First-principles data

Rb2MnS3 in Cmce, no. 64
functional: r2SCAN+rVV10
avg. Bader charge (Rb): 0.82 e
avg. Bader charge (Mn): 1.21 e
avg. Bader charge (S): -0.95 e

Sc4GeSe3 in C2/m, no. 12
functional: r²SCAN
average volume per atom: 20.6 Å³ per atom

Sc4C2AsS in P-6m2, no. 187
functional: r²SCAN
remark: metallic, and in good metals electrons carry most of the heat
ratio of bulk modulus to shear modulus: 1.51
speed of sound (longitudinal): 7.65 km/s
transverse acoustic velocity: 4.54 km/s
average elastic wave velocity vm: 5.02 km/s
θD: 596 K
minimum phonon thermal conductivity: 1.5 W/(m K)

double perovskite Ca2InNbO6
functional: r²SCAN
electron occupation of the 5s subshell per indium atom: 0.6
occupied In 5s band center relative to the valence band maximum: -5.17 eV
electron occupation of the 5p subshell per indium atom: 0.7
occupied In 5p band center relative to the valence band maximum: -3.02 eV
electron occupation of the 4d subshell per niobium atom: 2.6
occupied Nb 4d band center relative to the valence band maximum: -3.16 eV

Sr2HgBi2 in Cmc21, no. 36
functional: r2SCAN+rVV10
optical absorption per unit volume of a small spherical particle in water between 400 and 700 nm: 10 μm²/μm³
optical absorption per unit volume of a small spherical particle in water between 700 and 1350 nm: 2.1 μm²/μm³

Ba2CoPdO6 in C2/m, no. 12
functional: r2SCAN+U
magnetic polarization J: 0.17 T
spin polarisation at the Fermi level: -97 %

ferroelectric orthorhombic zirconium(IV) oxide
functional: SCAN+rVV10
remark: doubtful: it includes the strain energy of another functional's geometry
total energy with respect to the P21/c structure: 11.46 meV per atom

laitakarite (Bi4Se3) in R-3m
functional: r2SCAN+rVV10, with independent particles
k_film(193 nm): 1.36
film n at 193 nm: 0.82

Rb3Ca2SnCl9 in P-3m1, no. 164
functional: r2SCAN+rVV10
minimum Ca–Cl interatomic distance: 2.67 Å
minimum Sn–Cl interatomic distance: 2.76 Å
minimum Rb–Cl interatomic distance: 3.81 Å

Cu3AsS in P21/m
functional: r²SCAN
intraband plasma frequency: 4.00 eV
vF,rms: 4.82 ×10⁵ m/s
figure of merit ρ0λ: 15.8 ×10⁻¹⁶ Ω m²
lowest plasma frequency ωp: 2.52 eV
ωp,max: 5.59 eV
ρλ product along the best axis: 8.65 ×10⁻¹⁶ Ω m²

NiCu2Sn4 in C2/m
functional: r²SCAN
electron occupation of the 3d subshell per nickel atom: 8.9
occupied Ni 3d band center relative to the Fermi level: -2.26 eV
electron occupation of the 3d subshell per copper atom: 9.7
occupied Cu 3d band center relative to the Fermi level: -3.68 eV
electron occupation of the 5s subshell per tin atom: 1.6
occupied Sn 5s band center relative to the Fermi level: -7.39 eV

junction between AgTaO3 and Ba0.5Sr0.5Sn0.75Ge0.25O3, (001) orientation, at the in-plane lattice constant of PrScO3
functional: a dielectric-dependent hybrid+SOC
remark: this method failed a lab check: barrier for electrons
barrier height for electrons going from AgTaO3 to Ba0.5Sr0.5Sn0.75Ge0.25O3: -0.796 eV

SnSi2Te6 in C2/c, no. 15
functional: r2SCAN+rVV10
lattice thermal conductivity along the most conductive direction at room temperature (BTE, r2SCAN): 0.87 W/(m K)

Li2InScSe3S in P1, no. 1
functional: PET-MAD-S 1.6 (machine-learned potential)
average volume per atom: 25.5 Å³ per atom

Sr4Ni2Pt6Si3Ge5 in Fmm2
functional: MACE-MPA-0 (machine-learned potential)
formation energy per atom: -0.77 eV/atom

Ba2In2O5 in Ima2
functional: r2SCAN+SOC
intrinsic conductivity per unit relaxation time (σ/τ) at T = 900 K: 0.00094 ×10¹⁸ per Ω m s

Hf3TiZr4N2 in Fmmm, no. 69
functional: r²SCAN
formation energy per atom: -0.77 eV/atom

TiPd12Au3 in P4/mmm, no. 123
functional: r²SCAN
electron occupation of the 3d subshell per titanium atom: 2.6
occupied Ti 3d band center relative to the Fermi level: -2.59 eV
electron occupation of the 4d subshell per palladium atom: 9.3
occupied Pd 4d band center relative to the Fermi level: -2.49 eV
electron occupation of the 5d subshell per gold atom: 9.7
occupied Au 5d band center relative to the Fermi level: -4.01 eV

Ba6Sn2NF in Fm-3m, no. 225
functional: r2SCAN+rVV10
Ba 5d projected DOS at the Fermi level (states/eV per Ba atom): 0.028
Sn 5s projected DOS at the Fermi level (states/eV per Sn atom): 0.00
Sn 5p projected DOS at the Fermi level (states/eV per Sn atom): 0.009
N 2p projected DOS at the Fermi level (states/eV per N atom): 0.00
F 2p projected DOS at the Fermi level (states/eV per F atom): 0.00

Ca3InAl in Cmcm, no. 63
functional: r²SCAN
bulk elastic modulus: 30 GPa

Ag2Ga5Al4 in C2/m, no. 12
functional: r²SCAN
avg. Bader charge (Ag): -0.75 e
avg. Bader charge (Ga): -0.29 e
avg. Bader charge (Al): 0.74 e

SrAg2 in Imma, no. 74
functional: r²SCAN
formation energy per atom: -0.29 eV/atom

Fe2ScSbS5 in C2/m, no. 12
functional: r2SCAN+rVV10
mass per unit volume: 3.73 g/cm3
energy above the convex hull of competing phases: 76 meV per atom
cohesion energy: 4.47 eV/atom

Li26AgBi9 in P63/mcm, no. 193
functional: r2SCAN+rVV10, Reuss's bound at 300 K
bulk modulus (Reuss bound) at room temperature calculated with r²SCAN: 25.1 GPa

InAl4PSb4 in I-4, no. 82
functional: HSE06
computed minimum direct band gap: 2.026 eV

TaNb2S3Se3 in Cm, no. 8
functional: PBEsol+DMFT
largest long-lived d-shell local moment in the paramagnetic state: 0.245 Bohr magnetons
maximum instantaneous local moment of a d shell: 1.705 Bohr magnetons
m*/m_band: 1.122

ScHfPt6 in Fm-3m, (110) surface
functional: r²SCAN
work function φ: 4.43 eV

AlB5P5As in Pm, no. 6, +2% axial strain along [010] at fixed cross-section
functional: HISS
computed minimum direct band gap: 1.175 eV
ΔE vs. the undeformed cell: 5.430 meV per atom
applied uniaxial stress (σ > 0 for tension): 6.486 GPa

Zr2Ni5Ir in Pbam, no. 55
functional: r²SCAN
formation energy per atom: -0.49 eV/atom

K2NaLaBr6 in P21/c
functional: r2SCAN+rVV10
electron occupation of the 3p subshell per potassium atom: 6.0
occupied K 3p band center relative to the valence band maximum: -11.53 eV
electron occupation of the 5d subshell per lanthanum atom: 1.6
electron occupation of the 4f subshell per lanthanum atom: 0.2
occupied La 4f band center relative to the valence band maximum: -0.45 eV
electron occupation of the 4p subshell per bromine atom: 5.6

C7H20ClO2PSi2 in P-1, no. 2
functional: r2SCAN+rVV10
elastic tensor component C45: 0.1 GPa
elastic tensor component C46: -0.3 GPa
elastic tensor component C56: -1.3 GPa

MgPtO3 in Cmcm, no. 63
functional: r2SCAN shifted to the HSE06 gap
direct optical absorption onset E_onset at 1 μm⁻¹: 3.70 eV
computed absorption onset relative to the band gap: 0.38 eV
direct optical absorption onset E_onset at 10 μm⁻¹: 3.85 eV
α_direct at λ = 589 nm: 0.00 per μm
maximum theoretical PV efficiency for a 0.5-micrometer-thick absorber (direct absorption only): 0.6 %